Computed values

Q: What does HSE06 give for RbKOsO2F4 [Cm]?
A: The unit-cell volume is 296.0 Å³ and the number of atoms in the cell is 18.